Computed values

1. aluminum titanium oxide AlTiO3 in P1: r²SCAN+U and HSE06 max. thickness-shear k² 1.3 %, highest e_31,f under substrate clamping 0.65 C m⁻², maximum energy harvesting figure of merit 3.3 GPa